DFT results

| crystal | symmetry | theory | result |
|---|---|---|---|
| Sn5SeTe4 | I4/mmm | MACE-MPA-0 (machine-learned potential) | unit cell volume (20 atoms) 634.6 Å³ |
| GaAl2BAs4 | P3m1 | PET-MAD-S 1.6 (machine-learned potential) | unit cell volume 164.7 Å³; number of formula units Z 1 |
| NaBaLaBr6 | P3 | HSE06 hybrid DFT | unit cell volume (Z = 1) 278.1 Å³ |
| Mn7C | P4/mmm | r2SCAN meta-GGA | unit cell volume 428.8 Å³; number of atoms in the cell 32 |